Computed values

rhombohedral perovskite LaAlO3, interstitial hydrogen by HSE06 => total magnetization for charge state q = +1 0 Bohr magnetons, total magnetization for charge state q = -1 0 Bohr magnetons
hexagonal GaN, iron substituting for gallium paired with aluminum substituting for gallium by HSE06 => total magnetization for charge state q = 0 5 Bohr magnetons, total magnetization for charge state q = -1 4 Bohr magnetons
hexagonal La2O3 (P-3m1), N on O's site next to interstitial H by HSE06 (remark: the host may rearrange around N_O–H_i(+2)) => total magnetization for charge state q = +2 0 Bohr magnetons
monoclinic HfO2 (#14), magnesium substituting for hafnium paired with indium substituting for hafnium by HSE06 (remark: the host may rearrange around In_Hf–Mg_Hf(+2)) => total magnetization for charge state q = +2 3 Bohr magnetons
α-BeO, beryllium-site vacancy paired with fluorine substituting for oxygen by HSE06 (remark: another spin is within 0.1 eV) => total magnetization for charge state q = +2 1 Bohr magnetons, total magnetization for charge state q = +1 2 Bohr magnetons
2H-MoS2, molybdenum-site vacancy paired with oxygen substituting for sulfur by HSE06 (remark: another spin is within 0.1 eV) => total magnetization for charge state q = 0 2 Bohr magnetons
monoclinic Ga2O3, gallium-site vacancy paired with indium substituting for gallium by HSE06 (remark: In_Ga–v_Ga(+1) can rearrange into a lower defect; In_Ga–v_Ga can rearrange into a lower defect; the host may rearrange around In_Ga–v_Ga(+1); another spin is within 0.1 eV) => total magnetization for charge state q = +1 0 Bohr magnetons
zinc-blende GaAs (F-43m), O on As's site next to a vacancy of As by HSE06 (remark: O_As–v_As(-2) can rearrange into a lower defect; the host may rearrange around O_As–v_As(-2); O_As–v_As can rearrange into a lower defect) => total magnetization for charge state q = -2 0 Bohr magnetons